Calculated properties

## W2MoSi3 (space group P4/nmm)
DFT (r2SCAN) results
cell volume (Z = 2): 167.5 Å³

## wolframite InTaO4
optB88-vdW results
unit cell volume: 148.6 Å³
number of atoms in the cell: 12
volume per atom: 12.38 Å³

## PtNiSe4 (space group C2/m)
rVV10 results
unit cell volume: 245.1 Å³
number of formula units Z: 2

## ZrTi3Si2 (space group Fmm2)
DFT (r2SCAN) results
volume of the conventional unit cell: 394.6 Å³
number of atoms in the cell: 24

## Ni2SeO (space group Fmmm)
AM05 results
unit cell volume: 430.3 Å³
number of formula units Z: 8

## TiNiAl5 (space group P4/mmm)
DFT (PBEsol) results
unit cell volume (7 atoms): 105.9 Å³
volume per atom: 15.13 Å³

## Hf2V5Ni3 (space group Pmma)
DFT (r2SCAN) results
cell volume: 282.4 Å³
number of atoms in the cell: 20

## Zn2SSe (space group P3m1)
DFT (PBE) results
unit cell volume: 87.77 Å³
number of atoms in the cell: 4

## HfZrIn (space group I4mm)
N12 results
unit cell volume: 130.8 Å³
number of atoms in the cell: 6

## TiNbCoAl5 (space group P4/mmm)
RPBE results
unit cell volume: 123.9 Å³
number of formula units Z: 1
volume per atom: 15.48 Å³

## NaTi7V7O24(SO4) (space group P1)
hybrid DFT (HSE06) results
cell volume V (44 atoms): 538.1 Å³

## SnReS4 (space group P2/m)
rev-vdW-DF2 results
unit-cell volume (6 atoms): 120.6 Å³